Simulation summary

formula; space group; system; functional; remark; result
Al2BAs3; I-4m2; +1.5% biaxial strain in the (001) plane; DFT (PBEsol); -; "strain energy Es 3.774 meV atom⁻¹; average in-plane stress (tensile positive) 2.019 GPa"
hexagonal yttrium indium oxide; P63cm, #185; -; hybrid DFT (HSE06); -; computed min. direct gap 3.90 eV
1T-titanium diselenide; -; -; HSE06+SOC; -; "intrinsic Seebeck coefficient at 300 K -16 μV K⁻¹; intrinsic Seebeck coefficient at 600 K -17 μV K⁻¹; intrinsic Seebeck coefficient at 900 K -16 μV K⁻¹"
TlMnTiCl6; Cc; -; r2SCAN+U+rVV10; -; "E_hull 24 meV atom⁻¹; D_calc 3.47 g/cm^3; formation enthalpy with spin-orbit coupling -1.621 eV atom⁻¹"
Ba4RbCs3As2Sb2; I4mm, #107; -; vdW-DF3-opt2; doubtful: it includes the strain energy of another functional's geometry; ΔHf -0.79 eV atom⁻¹
GeTeCl; P-1, #2; -; r2SCAN+rVV10; -; "E_hull 60 meV atom⁻¹; cohesive energy of the solid 3.08 eV atom⁻¹; D_calc 4.58 g/cm^3; formation enthalpy with spin-orbit coupling -0.453 eV atom⁻¹"
SiSeS; P21/c, #14; -; GW (G0W0 from r2SCAN); -; computed VBM–CBM gap 4.46 eV
β-Ga2O3; C2/m; +2% uniaxial strain along [010], other dimensions held; DFT (r2SCAN); -; "strain energy Es 4.483 meV atom⁻¹; σ (uniaxial, tension positive) 6.712 GPa"
amorphous Al77P23 oxide; -; -; r2SCAN+rVV10; a learned potential made the glass; "material density 2.951 g/cm^3; Young's modulus E 114.533 GPa; ⟨CN_cation⟩ 4.410; average distance between bonded atoms 1.747 Å; per-atom formation energy -3.008 eV atom⁻¹"
PtGeSe; Pca21, #29; -; DFT (r2SCAN); -; "percent change in lattice parameter a per 1% change in volume 0.32; axial strain εb (%) at a volume strain of 1% 0.36; percentage lattice strain Δc/c at 1% volume dilatation 0.32"
KBa2Cr2F11; I4/mmm; -; r2SCAN+U; -; "F 2p electron count per atom (filled states) 5.7; DOS-weighted average of E − E_VBM over occupied F 2p states -3.47 eV"
amorphous Ag15Ge9Te56S20; -; -; r2SCAN+rVV10; a learned potential made the glass; "cv (harmonic, 100 K) 0.190 J/(g K); cv (harmonic, 150 K) 0.215 J/(g K); cv (harmonic, 200 K) 0.227 J/(g K); cv (harmonic, 250 K) 0.234 J/(g K); cv (harmonic, 300 K) 0.238 J/(g K); cv (harmonic, 400 K) 0.242 J/(g K)"
La2Ag3ZnAl4; P-4m2; -; DFT (r2SCAN); -; "average Bader charge of La 1.51 e; average Bader charge of Ag -1.88 e; average Bader charge of Zn -0.83 e; average Bader charge of Al 0.86 e"
NbMoS4; P-6m2; -; r2SCAN+rVV10; -; "Nb 4d electron count per atom (filled states) 4.0; Mo 4d electron count per atom (filled states) 5.1; Mo 4d-band center vs. EF (occupied states) -3.47 eV; S 3p electron count per atom (filled states) 4.3; S 3p-band center vs. EF (occupied states) -3.45 eV"
ZnSr2P2; Cmc21, #36; holes; HSE06+SOC; -; "thermopower at 600 K for a doping level of 1e+18 cm⁻³ 544 μV K⁻¹; thermopower at 600 K for a doping level of 1e+19 cm⁻³ 349 μV K⁻¹; thermopower at 600 K for a doping level of 1e+20 cm⁻³ 182 μV K⁻¹; thermopower at 600 K for a doping level of 1e+21 cm⁻³ 79 μV K⁻¹"
GaCsSiO4; P63, #173; -; DFT (r2SCAN); -; "hole effective mass in the ab plane 25 m_0; effective mass of holes in the c direction 2.4 m_0"
PtZnMgO4; Imma, #74; electrons; r2SCAN+SOC; -; "thermopower at 900 K for a doping level of 1e+18 cm⁻³ -678 μV K⁻¹; thermopower at 900 K for a doping level of 1e+19 cm⁻³ -481 μV K⁻¹; thermopower at 900 K for a doping level of 1e+20 cm⁻³ -298 μV K⁻¹; thermopower at 900 K for a doping level of 1e+21 cm⁻³ -149 μV K⁻¹"
Ag2TiO3; C2/c; holes; r2SCAN+SOC; -; "thermopower at 600 K for a doping level of 1e+18 cm⁻³ 788 μV K⁻¹; thermopower at 600 K for a doping level of 1e+19 cm⁻³ 590 μV K⁻¹; thermopower at 600 K for a doping level of 1e+20 cm⁻³ 392 μV K⁻¹; thermopower at 600 K for a doping level of 1e+21 cm⁻³ 198 μV K⁻¹"
NbCaSr2O6; C2/m, #12; -; DFT (r2SCAN); -; "4d-projected local density of states at the Fermi level per eV per strontium atom 0.068; 3d-projected local density of states at the Fermi level per eV per calcium atom 0.048; 4d-projected local density of states at the Fermi level per eV per niobium atom 0.011; 2p-projected local density of states at the Fermi level per eV per oxygen atom 0.95"
melt-quenched amorphous O0.7143Ta0.2857; -; Lu atom occupying a Ta site; hybrid DFT (HSE06); "this method missed its lab check; a learned potential made the glass; only 3 of 6 sites gave a value"; σ of the vertical level E − EV over sites, q = -2 → -1 0.28 eV
VO2; Pbca; at 300 K; r2SCAN+U; These force constants put the top of the spectrum at 813 cm⁻¹, where frozen waves give 856, so the fit is doubtful; "median phonon mean free path for heat conduction 37 nm; median group velocity of heat-carrying phonons 4.2 km s⁻¹; median lifetime of heat-carrying phonons 8.3 ps"
SnVSbO6; P42nm; -; r2SCAN+U; -; "average Bader charge of Sn 2.62 e; average Bader charge of V 2.02 e; average Bader charge of Sb 3.09 e; average Bader charge of O -1.29 e"
melt-quenched amorphous In0.9Zn0.1O1.45; -; -; r2SCAN+rVV10; a learned potential made the glass; "material density 6.667 g/cm^3; Young's modulus E 93.344 GPa; ⟨CN_cation⟩ 5.450; average distance between bonded atoms 2.144 Å; per-atom formation energy -1.744 eV atom⁻¹"
CuY3SiS7; P63, #173; -; hybrid DFT (HSE06); -; "computed min. direct gap 2.96 eV; bandgap calculated with spin–orbit coupling (SOC) 2.72 eV"